DFT results

Compound, Theory, Average phonon broadening relative to mode frequency at room temperature from the BTE with the r2SCAN functional [%]
antiperovskite ClLi3O, Boltzmann equation in r²SCAN, 10.57